Calculations on NaLiZnO2 [No. 156] with r2SCAN yield a unit-cell volume of 53.54 Å³ and a number of atoms in the cell of 5.
With r2SCAN, we obtain for CsBiO3 [R-3] a unit-cell volume (hexagonal axes, 30 atoms) of 607.2 Å³.
With r2SCAN, we obtain for YbUTa3Ge4 [No. 4] a unit-cell volume (Z = 2) of 335.7 Å³.
With PBE, we obtain for Fe4Co6MnNi5 [No. 69] a unit-cell volume (64 atoms) of 717.6 Å³ and a volume per atom of 11.21 Å³.
Calculations on Sc3AlN4 [No. 13] with r2SCAN yield a unit-cell volume (16 atoms) of 171.4 Å³.
With EAM (force field), we obtain for TaNi2Au [No. 69] a unit-cell volume (Z = 4) of 223.4 Å³.
Calculations on fergusonite yttrium niobate [No. 15] with r2SCAN yield a unit-cell volume of 295.3 Å³ and a number of atoms in the cell of 24.
With PET-OMAD-S+D3(BJ) (machine-learned potential), we obtain for InGa3TeSe2S [Pm] a unit-cell volume of 199.2 Å³ and a number of atoms in the cell of 8.
Calculations on MgTiAu4 [P4/mmm] with r2SCAN yield a unit-cell volume (6 atoms) of 103.2 Å³.
With HSE06, we obtain for wurtz-stannite Cu2CdSiS4 a unit-cell volume of 311.4 Å³, a number of formula units Z of 2 and a volume per atom of 19.46 Å³.
Calculations on BaCaSnAs2 [No. 36] with HSE06 yield a unit-cell volume of 608.7 Å³ and a number of atoms in the cell of 20.
Calculations on potassium uranate (K2UO4) [No. 139] with r2SCAN yield a unit-cell volume of 248.7 Å³ and a number of formula units Z of 2.
With SevenNet-l3i5 (machine-learned potential), we obtain for Li6TaNbO8 [No. 6] a unit-cell volume of 188.3 Å³ and a number of formula units Z of 1.
With LDA, we obtain for Sc2In3YP6 [No. 156] a unit-cell volume (Z = 1) of 235.8 Å³.
Calculations on beta-diantimony tetroxide [No. 15] with PBEsol yield a unit-cell volume of 306.2 Å³ and a number of atoms in the cell of 24.
Calculations on Ba2ZrTiO6 [No. 225] with rigid-ion Morse (force field) yield a unit-cell volume (40 atoms) of 548.4 Å³.
Calculations on CdMnTe2 [R3m] with LDA (remark: not the ground state) yield a unit-cell volume (hexagonal axes) of 378.3 Å³ and a number of atoms in the cell of 12.
Calculations on Ba2CuSe3 [No. 62] with r2SCAN yield a unit-cell volume of 701.8 Å³ and a number of formula units Z of 4.
With r2SCAN+rVV10, we obtain for vacancy-ordered double perovskite cesium hexabromostannate [No. 225] a unit-cell volume of 1252 Å³, a number of formula units Z of 4 and a volume per atom of 34.78 Å³.
Calculations on Na5AgI6 [C2/m] with r2SCAN+rVV10 yield a unit-cell volume (Z = 2) of 763.4 Å³.
With r2SCAN, we obtain for NaTiVO5 [No. 15] a unit-cell volume of 395.8 Å³ and a number of formula units Z of 4.
Calculations on FeS2Cl5 [No. 1] with r2SCAN yield a unit-cell volume (8 atoms) of 265.5 Å³ and a volume per atom of 33.19 Å³.
With PBEsol, we obtain for iron (Fe) [No. 225] (remark: doubtful) a unit-cell volume (4 atoms) of 39.37 Å³.
Calculations on antiperovskite La3InN [No. 221] with PBEsol yield a unit-cell volume of 129.9 Å³, a number of formula units Z of 1 and a volume per atom of 25.97 Å³.